Computed values

Calculations on MgGe(BO3)2 in R-3 with r2SCAN yield a unit-cell volume (hexagonal axes, 30 atoms) of 261.0 Å³ and a volume per atom of 8.700 Å³. Calculations on Mg2Zn2SiGeO8 in Cm with MACE-MPA-0 (machine-learned potential) yield a conventional cell volume of 317.4 Å³, a number of atoms in the cell of 28 and a volume per atom of 11.34 Å³. With r2SCAN, we obtain for Al₅P₂AsSb₂ in I4̄m2 a unit cell volume (20 atoms) of 486.0 Å³. With r2SCAN+rVV10, we obtain for YAl₃S₆ in P4/ncc a unit-cell volume of 893.2 Å³, a number of atoms in the cell of 40 and a volume per atom of 22.33 Å³. With r2SCAN+D3(BJ), we obtain for CdZn₃O₄ in P3m1 a unit cell volume of 101.3 Å³ and a number of atoms in the cell of 8. With PBEsol, we obtain for Hf₄Ag₃PdCu₄ in Fmm2 a unit cell volume of 774.5 Å³, a number of formula units Z of 4 and a volume per atom of 16.13 Å³. With HISS, we obtain for Ga2Al2As3Sb in Cmm2 a volume of the unit cell of 384.4 Å³, a number of formula units Z of 2 and a volume per atom of 24.02 Å³. With r2SCAN, we obtain for epsilon-CoSi a cell volume (8 atoms) of 84.24 Å³. Calculations on TaN in P6₃/mmc with MACE-MPA-0 (machine-learned potential) yield a unit cell volume (Z = 2) of 43.08 Å³ and a volume per atom of 10.77 Å³. Calculations on Cd₂MgN₂ in I4/mmm with SevenNet-l3i5 (machine-learned potential) yield a unit cell volume (10 atoms) of 156.8 Å³ and a volume per atom of 15.68 Å³. With PBEsol, we obtain for CuMnP in P-62m a unit cell volume (Z = 3) of 102.2 Å³. With r2SCAN, we obtain for Cs₂PdI₂Cl₄ in I4/mmm a volume of the unit cell of 602.9 Å³ and a number of formula units Z of 2. With r2SCAN, we obtain for half-Heusler LiGaSi a unit cell volume of 197.9 Å³ and a number of formula units Z of 4. With r2SCAN, we obtain for LuAgTe2 in P-3m1 a unit cell volume of 112.0 Å³ and a number of atoms in the cell of 4. Calculations on Cd2SSe in Cm with PBEsol yield a volume of the unit cell of 421.9 Å³ and a number of atoms in the cell of 16. With PBE, we obtain for Fe₃CoNi₂B₆ in Amm2 a volume of the unit cell (24 atoms) of 190.6 Å³ and a volume per atom of 7.943 Å³. With r2SCAN, we obtain for Co4NiCu in P3m1 a unit cell volume of 64.90 Å³ and a number of atoms in the cell of 6. Calculations on Co₃Zn₆Al₄ in P6₃/mmc with PBE yield a cell volume of 361.7 Å³ and a number of atoms in the cell of 26. With LDA+U, we obtain for ReMoO₆ in Amm2 a unit cell volume of 188.1 Å³, a number of atoms in the cell of 16 and a volume per atom of 11.76 Å³. Calculations on Zr₃Se in Cmcm with r2SCAN yield a unit cell volume of 333.1 Å³ and a number of formula units Z of 4. Calculations on YCu₃B₂ in P6/mmm with HSE06 yield a unit cell volume of 72.29 Å³, a number of atoms in the cell of 6 and a volume per atom of 12.05 Å³. With r2SCAN+rVV10, we obtain for LaPb2Bi2 in Cmcm a unit-cell volume (20 atoms) of 627.2 Å³. With LDA, we obtain for SnS₂ in P4₂/mnm a volume of the unit cell of 136.2 Å³ and a number of atoms in the cell of 6. Calculations on Te in C2 with MACE-MPA-0+D3(BJ) (machine-learned potential) (remark: doubtful: it relaxed to a cell whose proportions differ from the given one's by over 8%) yield a unit-cell volume (6 atoms) of 184.9 Å³. Calculations on Ca2MgPt2 in C2/c with r2SCAN yield a unit cell volume (20 atoms) of 445.6 Å³. With r2SCAN+D3, we obtain for La₂O₂Te in I4/mmm a unit cell volume of 221.1 Å³ and a number of formula units Z of 2. With r2SCAN+rVV10, we obtain for CsAgS in Cmcm a unit-cell volume (12 atoms) of 384.7 Å³. With r2SCAN, we obtain for ScIn₂BN₄ in C2/m a volume of the conventional unit cell (16 atoms) of 176.2 Å³ and a volume per atom of 11.01 Å³. With r2SCAN+U, we obtain for Li5Co4O9 in P-3m1 a unit cell volume (18 atoms) of 144.9 Å³ and a volume per atom of 8.050 Å³. With PET-OMat-S (machine-learned potential), we obtain for Ta₂TiMo₅ in Fmmm a cell volume (Z = 4) of 521.6 Å³ and a volume per atom of 16.30 Å³. With PBEsol, we obtain for YScAgHg3 in P1 a unit cell volume (6 atoms) of 130.7 Å³. With PBEsol, we obtain for Pb₃Si₄C₅ in P3m1 a cell volume V of 194.3 Å³ and a number of atoms in the cell of 12.